* orthorhombic SrGa2Se4 (strontium selenogallate) [Cccm]: DFT-PBE cell volume V 780.9 Å³, number of formula units Z 4